DFT results

Task: estimate the r2SCAN result for FeV₅ (Cmmm).
Answer: density ρ 6.80 g cm⁻³

Q: What does r2SCAN give for In₃Co₂Ca (Cmcm)?
A: The density ρ is 6.90 g cm⁻³.

Q: What does r2SCAN give for VMoB2 (Amm2)?
A: The density ρ is 7.25 g cm⁻³, the signed distance to the hull of all other phases (positive above) is -10 meV per atom, the energy of cohesion is 6.41 eV per atom and the Fermi-level density of states is 0.44 per eV per atom.

Task: estimate the r2SCAN+rVV10 result for Ga₂ZnSiS₆ (Pna2₁).
Answer: density ρ 3.36 g cm⁻³ and signed distance to the hull of all other phases (positive above) 28 meV per atom

Task: estimate the r2SCAN result for Ti₁₀CuN₈ (P1).
Answer: density ρ 5.44 g cm⁻³, energy of cohesion 6.25 eV per atom and Fermi-level density of states 0.424 per eV per atom

Task: estimate the r2SCAN result for CoMnGe₂ (C2/m).
Answer: density ρ 7.56 g cm⁻³, signed distance to the hull of all other phases (positive above) 106 meV per atom, energy of cohesion 4.00 eV per atom and Fermi-level density of states 0.48 per eV per atom

Q: What does r2SCAN give for Y4B3 (Pmmm)?
A: The density ρ is 4.59 g cm⁻³, the signed distance to the hull of all other phases (positive above) is 29 meV per atom, the energy of cohesion is 5.38 eV per atom and the Fermi-level density of states is 0.55 per eV per atom.

Task: estimate the vdW-DF3-opt2 result for ScBiSe₃ (R3m).
Answer: density ρ 6.23 g cm⁻³ and signed distance to the hull of all other phases (positive above) 42 meV per atom

Q: What does r2SCAN+rVV10 give for BiBa₃As₄ (Immm)?
A: The density ρ is 5.74 g cm⁻³, the signed distance to the hull of all other phases (positive above) is 44 meV per atom, the energy of cohesion is 3.70 eV per atom and the Fermi-level density of states is 0.36 per eV per atom.

Q: What does r2SCAN give for Cs2SnO2 (P-1)?
A: The density ρ is 4.875 g cm⁻³, the nearest-neighbor distance averaged over all atoms is 2.417 Å, the a is 7.737 Å, the b lattice parameter is 8.100 Å, the unit-cell parameter c is 10.86 Å and the average distance from the Sn site to its 3 nearest neighbors is 2.081 Å.

Q: What does r2SCAN+rVV10 give for glassy HfO₂-SiO₂ (molar ratio 87:13) (remark: a learned potential made the glass)?
A: The density ρ is 8.692 g cm⁻³, the tensile modulus is 142 GPa, the cation coordination number (mean) is 6.11, the average bond length is 2.066 Å and the energy of formation is -3.62 eV per atom.

Task: estimate the r2SCAN result for non-crystalline Co₅₄Fe₃₂B₁₄ (at.%) (remark: a learned potential made the glass).
Answer: density ρ 8.086 g cm⁻³, ⟨CN⟩ 12.4, average bond length 2.473 Å and energy of formation 0.0268 eV per atom

Q: What does r2SCAN give for Ag2HgSiO4 (Fmm2)?
A: The density ρ is 7.34 g cm⁻³, the signed distance to the hull of all other phases (positive above) is 85 meV per atom and the Fermi-level density of states is 0.02 per eV per atom.

Task: estimate the r2SCAN result for IrAsO₄ (I4₁md).
Answer: density ρ 8.93 g cm⁻³

Task: estimate the r2SCAN+rVV10 result for FeSi₃P₅ (P1).
Answer: density ρ 3.42 g cm⁻³, signed distance to the hull of all other phases (positive above) 72 meV per atom, energy of cohesion 4.33 eV per atom and Fermi-level density of states 0.08 per eV per atom

Q: What does r2SCAN give for RhCoW₂ (Pmm2)?
A: The density ρ is 15.92 g cm⁻³, the nearest-neighbor distance averaged over all atoms is 2.651 Å, the a is 2.697 Å, the b lattice parameter is 4.344 Å, the unit-cell parameter c is 4.715 Å and the average distance from the Rh site to its 12 nearest neighbors is 2.697 Å.

Q: What does PBEsol give for In₂RhNi (Fm-3m)?
A: The density ρ is 10.35 g cm⁻³, the signed distance to the hull of all other phases (positive above) is 74 meV per atom and the Fermi-level density of states is 0.61 per eV per atom.

Q: What does r2SCAN+rVV10 give for Sn₂ZrNa₂O₇ (P-1)?
A: The density ρ is 4.82 g cm⁻³, the signed distance to the hull of all other phases (positive above) is 120 meV per atom and the energy of cohesion is 5.24 eV per atom.

Task: estimate the r2SCAN+rVV10 result for glassy Ta₂O₅–TiO₂ (81.8 mol% Ta₂O₅, 18.2 mol% TiO₂) (remark: a learned potential made the glass).
Answer: density ρ 7.16 g cm⁻³

Task: estimate the r2SCAN result for Ca5VP4 (P21/m).
Answer: density ρ 2.71 g cm⁻³, energy of cohesion 4.06 eV per atom and Fermi-level density of states 0.108 per eV per atom

Q: What does r2SCAN+rVV10 give for glassy In₂O₃-ZnO-SnO₂ (molar ratio 29.9:48.1:22.1) (remark: a learned potential made the glass)?
A: The density ρ is 6.448 g cm⁻³, the tensile modulus is 108.236 GPa, the cation coordination number (mean) is 5.157, the average bond length is 2.090 Å and the energy of formation is -1.709 eV per atom.

Task: estimate the r2SCAN result for Ga₄Yb (I4/mmm).
Answer: density ρ 7.75 g cm⁻³

Q: What does r2SCAN+rVV10 give for SnTi₂S₆ (P-3m1)?
A: The density ρ is 3.643 g cm⁻³, the nearest-neighbor distance averaged over all atoms is 2.472 Å, the a is 3.506 Å, the unit-cell parameter c is 17.42 Å and the average distance from the Ti site to its 6 nearest neighbors is 2.443 Å.

Q: What does r2SCAN give for AlGe₃MoN₅ (Pca2₁)?
A: The density ρ is 5.40 g cm⁻³, the signed distance to the hull of all other phases (positive above) is 43 meV per atom, the energy of cohesion is 4.97 eV per atom and the Fermi-level density of states is 0.06 per eV per atom.